Cu<sub>2</sub>GaS<sub>3</sub> [Cc] by r²SCAN -> (ρλ)_max (worst transport axis) 32.6 ×10⁻¹⁶ Ω m²
TlAgRe<sub>2</sub>O<sub>8</sub> [C2/m] by r2SCAN+rVV10 -> number of electrons in occupied 6s states per Tl atom 1.9, barycentre of the filled part of the Tl 6s band referenced to the valence band edge E<sub>v</sub> -2.36 eV, number of electrons in occupied 6p states per Tl atom 0.4, barycentre of the filled part of the Tl 6p band referenced to the valence band edge E<sub>v</sub> -4.32 eV, number of electrons in occupied 4d states per Ag atom 9.9, barycentre of the filled part of the Ag 4d band referenced to the valence band edge E<sub>v</sub> -1.03 eV
ZnGeAsP [I2<sub>1</sub>2<sub>1</sub>2<sub>1</sub>] by r²SCAN -> mean on-site force constant Φ<sub>ii</sub> of Zn 113 N/m, mean on-site force constant Φ<sub>ii</sub> of Ge 201 N/m, mean on-site force constant Φ<sub>ii</sub> of As 183 N/m, mean on-site force constant Φ<sub>ii</sub> of P 183 N/m
Li<sub>2</sub>(BF<sub>4</sub>)F [I4<sub>1</sub>/amd] by r²SCAN -> vibrational Helmholtz energy A<sub>vib</sub> at 50 K 76 meV atom⁻¹, vibrational Helmholtz energy A<sub>vib</sub> at 100 K 74 meV atom⁻¹, vibrational Helmholtz energy A<sub>vib</sub> at 200 K 65 meV atom⁻¹, vibrational Helmholtz energy A<sub>vib</sub> at 298 K 48 meV atom⁻¹, vibrational Helmholtz energy A<sub>vib</sub> at 600 K -38 meV atom⁻¹, vibrational Helmholtz energy A<sub>vib</sub> at 1000 K -206 meV atom⁻¹
ZnIn<sub>2</sub>SnO<sub>6</sub> [R3] by r²SCAN -> CBM effective mass 0.20 mₑ
LiCa<sub>7</sub>Ge<sub>3</sub>H<sub>3</sub> [Pnma], point defect N<sub>Ge</sub>, 4c position, (x, y, z) = (0.39, 0.25, 0.42) by r2SCAN with HSE06 band edges -> E<sub>ZPL</sub> (hole capture, initial charge 0) 1.03 eV, reorganisation energy λ for hole capture by a centre of charge 0 0.13 eV, PL peak position for radiative hole capture by the 0 charge state 0.90 eV, emission linewidth at 300 K for hole capture by the 0 charge state 0.20 eV
TaMo<sub>6</sub>Cr [C2/m], atomic ordering with Cmmm symmetry by HSE06 -> density of states N(E) averaged over approximately E<sub>F</sub> ± 0.4 eV 0.420 states/eV per atom
La<sub>8</sub>Si<sub>5</sub>As [I-4] by r²SCAN -> elastic shear modulus 28.9 GPa, tensile modulus 73.5 GPa, Poisson coefficient 0.27, mass density 5.43 g/cm³, bulk modulus −V(∂P/∂V) 54.0 GPa, universal anisotropy index A^U 0.09
film of Ru<sub>3</sub>Zr on Al<sub>2</sub>O<sub>3</sub> by r²SCAN (remark: a learned potential made the glass) -> work function Φ of the detached electrode 3.741 eV, unrelaxed W<sub>sep</sub> 2.499 J m⁻²
Na5Hf2F13 [C2/m], electrons by HSE06 with spin–orbit coupling -> thermopower at 600 K for a doping level of 1e+18 cm⁻³ -522 μV K⁻¹, thermopower at 600 K for a doping level of 1e+19 cm⁻³ -325 μV K⁻¹, thermopower at 600 K for a doping level of 1e+20 cm⁻³ -144 μV K⁻¹, thermopower at 600 K for a doping level of 1e+21 cm⁻³ -56 μV K⁻¹
Cs<sub>2</sub>AgRhCl<sub>6</sub> [Fm-3m] by PET-OMat-S (machine-learned potential) (remark: without LO-TO splitting) -> ω<sub>max</sub>(Γ) 278 cm^-1
Au4GeBi5 [C2/m] by r2SCAN+rVV10 -> NN Au–Ge separation 2.63 Å, NN Au–Bi separation 2.89 Å